Computed values

Al$_{2}$SrTe$_{4}$ (I422, tetragonal) by a search for surface states (r²SCAN+rVV10) → theoretical energy range of the band gap covered by surface states 0.00 eV, theoretical extent of occupied surface states into the band gap 0.00 eV, theoretical band gap narrowing due to unoccupied surface states 0.00 eV